Simulation summary

Ge₂Zn₂SeTe₃ (No. 123) was studied in PET-OMat-S (machine-learned potential), where its cell volume (8 atoms) equals 196.9 Å³.